Calculated properties

[r2SCAN] LiRuF4 (P21/c): ρ = 4.57 g/cm^3, energy above the convex hull of competing phases = 34 meV/atom, energy of cohesion = 4.21 eV/atom